Calculated properties

formula  space group  method  result
cubic AlNbO₄  F4̄3m, no. 216  PET-OMAD-S (machine-learned potential)  unit cell volume (Z = 4) 569.4 Å³
tetragonal K₂AlF₅  P4/mmm, no. 123  sX-LDA  unit cell volume 117.2 Å³; number of formula units Z 1
rhombohedral YScIn₂O₆  R3, no. 146  MACE-MPA-0 (machine-learned potential)  unit cell volume (hexagonal axes, Z = 3) 400.9 Å³
NiZn  R-3m  MACE-MPA-0 (machine-learned potential)  unit cell volume (hexagonal axes) 73.15 Å³; number of formula units Z 3